cubic Ag₂YbGd (Fm3̄m) by r2SCAN => D(E_F) 0.98 per eV per atom
Ti3Te (Pm-3m) by r2SCAN => D(E_F) 0.87 per eV per atom